According to r²SCAN+U shifted to the HSE06 gap, Mg6VO8 in Fm-3m, no. 225 has an optical absorption edge at 10 μm⁻¹ (direct transitions only) of 4.82 eV, an absorption coefficient at 589 nm from direct transitions of 0.00 per μm and a maximum theoretical PV efficiency for a 0.5-micrometer-thick absorber (direct absorption only) of 2.1 %.
At the r²SCAN shifted to the HSE06 gap level, Rb2AgGaF6 in Fm-3m shows an optical absorption edge at 10 μm⁻¹ (direct transitions only) of 7.70 eV, an absorption coefficient at 589 nm from direct transitions of 0.00 per μm and a maximum theoretical PV efficiency for a 0.5-micrometer-thick absorber (direct absorption only) of 0.0 %.
At the r²SCAN+U shifted to the HSE06 gap level, RbUCl4 in C2/c shows an optical absorption edge at 10 μm⁻¹ (direct transitions only) of 0.89 eV and a maximum theoretical PV efficiency for a 0.5-micrometer-thick absorber (direct absorption only) of 27.2 %.
At the r²SCAN shifted to the HSE06 gap level, Rb2NpPuO6 in Fm-3m, no. 225 shows an optical absorption edge at 10 μm⁻¹ (direct transitions only) of 3.58 eV, an absorption coefficient at 589 nm from direct transitions of 0.00 per μm and a maximum theoretical PV efficiency for a 0.5-micrometer-thick absorber (direct absorption only) of 3.8 %.
According to r²SCAN shifted to the HSE06 gap, AcAu3Sc4O12 in Im-3, no. 204 has an optical absorption edge at 10 μm⁻¹ (direct transitions only) of 3.89 eV, an absorption coefficient at 589 nm from direct transitions of 0.00 per μm and a maximum theoretical PV efficiency for a 0.5-micrometer-thick absorber (direct absorption only) of 1.0 %.
At the r²SCAN+rVV10 shifted to the HSE06 gap level, KNa2HfCl8 in P2/m shows an optical absorption edge at 10 μm⁻¹ (direct transitions only) of 1.71 eV and a maximum theoretical PV efficiency for a 0.5-micrometer-thick absorber (direct absorption only) of 28.2 %.
At the r²SCAN shifted to the HSE06 gap level, ordered Sr0.5Ca0.5Zr0.5Ti0.5O3 in F-43m, no. 216 shows an optical absorption edge at 10 μm⁻¹ (direct transitions only) of 4.74 eV, an absorption coefficient at 589 nm from direct transitions of 0.00 per μm and a maximum theoretical PV efficiency for a 0.5-micrometer-thick absorber (direct absorption only) of 0.0 %.
According to r²SCAN shifted to the HSE06 gap, InNbF6 in Fm-3m has an optical absorption edge at 10 μm⁻¹ (direct transitions only) of 6.25 eV, an absorption coefficient at 589 nm from direct transitions of 0.00 per μm and a maximum theoretical PV efficiency for a 0.5-micrometer-thick absorber (direct absorption only) of 0.0 %.
At the r²SCAN shifted to the HSE06 gap level, CaGa2O4 in Fd-3m shows an optical absorption edge at 10 μm⁻¹ (direct transitions only) of 5.52 eV, an absorption coefficient at 589 nm from direct transitions of 0.00 per μm and a maximum theoretical PV efficiency for a 0.5-micrometer-thick absorber (direct absorption only) of 0.0 %.
According to r²SCAN+U shifted to the HSE06 gap, Rb2CaMnF6 in Fm-3m, no. 225 has an optical absorption edge at 10 μm⁻¹ (direct transitions only) of 9.02 eV, an absorption coefficient at 589 nm from direct transitions of 0.00 per μm and a maximum theoretical PV efficiency for a 0.5-micrometer-thick absorber (direct absorption only) of 0.0 %.
At the r²SCAN shifted to the HSE06 gap + SOC level, CaTeF6 in Fm-3m shows an optical absorption edge at 10 μm⁻¹ (direct transitions only) of 5.46 eV, an absorption coefficient at 589 nm from direct transitions of 0.00 per μm and a maximum theoretical PV efficiency for a 0.5-micrometer-thick absorber (direct absorption only) of 0.0 %.
At the r²SCAN+rVV10 shifted to the HSE06 gap level, C34H38N4O2 in P-1 shows an optical absorption edge at 10 μm⁻¹ (direct transitions only) of 1.79 eV.
At the r²SCAN shifted to the HSE06 gap level, Tl3(SO4)F in P-43m shows an optical absorption edge at 10 μm⁻¹ (direct transitions only) of 4.45 eV, an absorption coefficient at 589 nm from direct transitions of 0.00 per μm and a maximum theoretical PV efficiency for a 0.5-micrometer-thick absorber (direct absorption only) of 0.0 %.
At the r²SCAN shifted to the HSE06 gap level, NaIrCdH6 in F-43m, no. 216 shows an optical absorption edge at 10 μm⁻¹ (direct transitions only) of 5.52 eV, an absorption coefficient at 589 nm from direct transitions of 0.00 per μm and a maximum theoretical PV efficiency for a 0.5-micrometer-thick absorber (direct absorption only) of 0.0 %.
At the r²SCAN+rVV10 shifted to the HSE06 gap level, Cs2PbCdBr6 in Fm-3m shows an optical absorption edge at 10 μm⁻¹ (direct transitions only) of 3.49 eV, an absorption coefficient at 589 nm from direct transitions of 0.00 per μm and a maximum theoretical PV efficiency for a 0.5-micrometer-thick absorber (direct absorption only) of 0.9 %.
According to r²SCAN+U shifted to the HSE06 gap, Sr4LaMn5O15 in C2/m, no. 12 has an optical absorption edge at 10 μm⁻¹ (direct transitions only) of 0.98 eV and a maximum theoretical PV efficiency for a 0.5-micrometer-thick absorber (direct absorption only) of 22.9 %.
At the r²SCAN+rVV10 shifted to the HSE06 gap level, RbAuBrCl2 in C2/m, no. 12 shows an optical absorption edge at 10 μm⁻¹ (direct transitions only) of 1.32 eV and a maximum theoretical PV efficiency for a 0.5-micrometer-thick absorber (direct absorption only) of 30.0 %.
According to r²SCAN shifted to the HSE06 gap, K2HfWO6 in Fm-3m, no. 225 has an optical absorption edge at 10 μm⁻¹ (direct transitions only) of 4.22 eV, an absorption coefficient at 589 nm from direct transitions of 0.00 per μm and a maximum theoretical PV efficiency for a 0.5-micrometer-thick absorber (direct absorption only) of 0.1 %.
At the r²SCAN shifted to the HSE06 gap level, Ba2MgNpO6 in Fm-3m, no. 225 shows an optical absorption edge at 10 μm⁻¹ (direct transitions only) of 4.80 eV, an absorption coefficient at 589 nm from direct transitions of 0.00 per μm and a maximum theoretical PV efficiency for a 0.5-micrometer-thick absorber (direct absorption only) of 0.0 %.
According to r²SCAN shifted to the HSE06 gap, CsPu3F9 in Amm2, no. 38 has an optical absorption edge at 10 μm⁻¹ (direct transitions only) of 1.73 eV and a maximum theoretical PV efficiency for a 0.5-micrometer-thick absorber (direct absorption only) of 17.3 %.
According to r²SCAN shifted to the HSE06 gap, aluminum fluoride in Im-3, no. 204 has an optical absorption edge at 10 μm⁻¹ (direct transitions only) of 11.31 eV, an absorption coefficient at 589 nm from direct transitions of 0.00 per μm and a maximum theoretical PV efficiency for a 0.5-micrometer-thick absorber (direct absorption only) of 0.0 %.
At the r²SCAN+U shifted to the HSE06 gap level, CrTi5(PO4)6 in P1 shows an optical absorption edge at 10 μm⁻¹ (direct transitions only) of 1.34 eV and a maximum theoretical PV efficiency for a 0.5-micrometer-thick absorber (direct absorption only) of 24.3 %.
At the r²SCAN shifted to the HSE06 gap level, Fr2RbAgF6 in Fm-3m, no. 225 shows an optical absorption edge at 10 μm⁻¹ (direct transitions only) of 3.10 eV, an absorption coefficient at 589 nm from direct transitions of 0.00 per μm and a maximum theoretical PV efficiency for a 0.5-micrometer-thick absorber (direct absorption only) of 0.8 %.